Calculated properties

1. Zn₂SeS [P4̄m2, tetragonal], (1+1) SL: r²SCAN lattice thermal conductivity across the c axis at 300 K 19.68 W/(m K), mean lattice thermal conductivity at 300 K with a single isotope of each element 19.80 W/(m K)